Calculated properties

chalcopyrite LiInSe2 [I-42d]; r2SCAN meta-GGA; G: 15 GPa; Young's modulus: 39 GPa